Computed values

PBE run on SnPbSTe (Cm) finished: cell volume = 239.5 Å³, number of atoms in the cell = 8
r²SCAN run on BaIrRhO6 (P312) finished: cell volume (Z = 1) = 134.6 Å³, volume per atom = 14.96 Å³
r²SCAN run on Tm4Ir3Pt9 (Pm-3m) finished: cell volume (Z = 2) = 527.0 Å³
vdW-DF-cx run on Sb2S (C2/m) finished: cell volume (12 atoms) = 346.2 Å³, volume per atom = 28.85 Å³
PET-MAD-S 1.6 (machine-learned potential) run on Na2AsPS4 (P1) finished: cell volume = 187.9 Å³, number of formula units Z = 1
rMS-RPBEl run on Mg5Cd (Amm2) finished: cell volume = 272.8 Å³, number of atoms in the cell = 12
MACE-MPA-0 (machine-learned potential) run on Co6Cu (C2/m) finished: cell volume (14 atoms) = 154.9 Å³, volume per atom = 11.06 Å³
r2SCAN+rVV10 run on LiVO2(OH)2 (C2/c) finished: cell volume (Z = 4) = 281.3 Å³, volume per atom = 8.790 Å³
r²SCAN run on ScIn7 (Fm-3m) finished: cell volume = 788.2 Å³, number of formula units Z = 4
r²SCAN run on MgZr (P4/nmm) finished: cell volume (Z = 2) = 91.96 Å³
PBEsol run on ordered TlGeCl1.5Br1.5 (P-4m2) finished: cell volume = 290.9 Å³, number of atoms in the cell = 10
r²SCAN run on half-Heusler NbIrSn finished: cell volume = 238.6 Å³, number of atoms in the cell = 12
r²SCAN run on TlAgTe (P4/nmm) finished: cell volume (6 atoms) = 178.4 Å³
r²SCAN run on KSnN (P63mc) finished: cell volume (6 atoms) = 123.5 Å³
r²SCAN run on CaPd5 (F-43m) finished: cell volume = 412.8 Å³, number of atoms in the cell = 24, volume per atom = 17.20 Å³
PBE run on SrCa2F6 (P-3m1) finished: cell volume = 134.5 Å³, number of atoms in the cell = 9, volume per atom = 14.95 Å³
PET-OMATPES (a learned potential that was trained on r2SCAN), at its own relaxed structure and not DFT's run on MnWO4 (P2/c) finished: cell volume (12 atoms) = 137.4 Å³, volume per atom = 11.45 Å³
r2SCANh run on Sr20Au7SbO32 (I-42m) finished: cell volume (Z = 2) = 1807 Å³
PET-OMAD-S (machine-learned potential) run on C40 TaSi2 finished: cell volume (Z = 3) = 128.8 Å³
r²SCAN run on MgAmSi2O6 (C2/c) finished: cell volume (40 atoms) = 467.2 Å³
HSE06 run on Sc4IrZn3 (P4/mmm) finished: cell volume = 145.0 Å³, number of formula units Z = 1
MACE-MPA-0 (machine-learned potential) run on ThHf2O6 (C2/m) finished: cell volume (Z = 2) = 268.6 Å³
mBEEF run on CaScAu2Pb2 (P-3m1) finished: cell volume = 143.7 Å³, number of atoms in the cell = 6
CHGNet 0.3.0 (machine-learned potential) run on σ-Ni2P2O7 (P21/c) (remark: not the ground state) finished: cell volume (Z = 2) = 236.0 Å³